Calculated properties

Formula	Symmetry	Case	Method	Remark	Result
NaGaTe2	I4/mcm	-	r2SCANh	-	net magnetic moment 0.00 μB/atom
orthorhombic Ge<sub>2</sub>N<sub>2</sub>S	Cmc2<sub>1</sub>	-	HSE06	-	net magnetic moment 0.00 μB/atom
trigonal La<sub>2</sub>SeS<sub>2</sub>	P-3m1	compare: structure	PBEsol	-	volume in PBEsol 26.89 Å³ per atom; formation energy in PBEsol -2.150 eV per atom
NaSbTe2	P63/mmc	-	r2SCAN	-	volume 32.5 Å³/atom
monoclinic Pr<sub>2</sub>CuGaO<sub>6</sub> (praseodymium copper gallium oxide)	P2<sub>1</sub>/c	-	HSE06	4f moments left out	largest atomic moment 1.09 μB; magnetisation 0.00 T; lead of parallel spins over the best other order -18 meV per magnetic atom
triclinic Na<sub>3</sub>GdMn<sub>2</sub>O<sub>6</sub> (sodium gadolinium manganese oxide)	P-1	-	r2SCAN+U+rVV10	-	volume 12.0 Å³/atom
NiHfS2Br2	R-3m	transition: Curie	r2SCAN+rVV10 fit to orders	-	Curie-Weiss temperature by the fit to orders 85 K
ScCo5	P6/mmm	-	PBE	-	density 7.22 g/cm³; energy above competing phases 69 meV/atom; cohesive energy 4.98 eV/atom; states at Fermi level 1.54 per eV per atom